## N2V3 (R-3c)
r2SCAN+DMFT at 600 K with no U on the anions results
DMFT optical conductivity integrated up to 0.5 eV, normalized to the band-structure value: 89 %
daylight transmittance of a 10 nm film of the metal from dynamical mean-field theory: 21 %
DMFT solar absorptance of a flat surface: 39 %
DMFT absorption coefficient at 5000 nm: 28.5 per μm
DMFT-calculated reflectivity R at λ = 5000 nm: 86 %
energy gap of the paramagnetic phase in the DMFT optical-response calculation: 0.0 eV